Computed values

With DFT (PBEsol), we obtain for Cu3Au-type Pb3Na a unit cell volume (4 atoms) of 114.1 Å³.